First-principles data

| Compound | Space group | System | Method | Remark | Result |
|---|---|---|---|---|---|
| monoclinic O₆SbScSr₂ | - | substitutional Si on the Sb site (Si_Sb) | r²SCAN with HSE06 band edges | further charges may be stable | ZPL of the conduction-band-to-defect transition (initial charge state 0) 4.29 eV; E_rel (e⁻ capture at q = 0) 1.32 eV; ⟨ħω⟩ (e⁻ capture, initial q = 0) 64 meV; lower bound on the electron–phonon coupling strength (Huang–Rhys S) for electron capture at defect charge 0 20.8; classical electron capture barrier for charge state 0 1.67 eV; vertical emission energy for radiative electron capture by the 0 state 2.97 eV |
| MgO | Fm-3m | Li on Mg's site | r²SCAN with HSE06 band edges | further charges may be stable | ZPL of the conduction-band-to-defect transition (initial charge state 0) 5.33 eV; E_rel (e⁻ capture at q = 0) 1.17 eV; ⟨ħω⟩ (e⁻ capture, initial q = 0) 70 meV; lower bound on the electron–phonon coupling strength (Huang–Rhys S) for electron capture at defect charge 0 16.9; classical electron capture barrier for charge state 0 3.67 eV; vertical emission energy for radiative electron capture by the 0 state 4.15 eV |
| Mg5CdO6 | C2/m | N on O's site, site 4i at 0.24 0 0.77 | r²SCAN with HSE06 band edges | - | ZPL of the conduction-band-to-defect transition (initial charge state 0) 2.63 eV; ⟨ħω⟩ (e⁻ capture, initial q = 0) 68 meV; vertical emission energy for radiative electron capture by the 0 state 1.61 eV |
| K2LiGaF6 | Fm-3m | O on F's site | r²SCAN with HSE06 band edges | - | ZPL energy for hole capture by the -1 charge state 4.59 eV; reorganisation energy λ for hole capture by a centre of charge -1 1.72 eV; average phonon energy ⟨ħω⟩ for hole trapping at a defect of charge -1 54 meV; Huang–Rhys factor S (lower bound, hole capture, q = -1) 31.8; classical activation barrier to radiationless hole capture at a centre of charge -1 1.20 eV; free-to-bound emission peak (radiative hole capture, initial q = -1) 2.88 eV |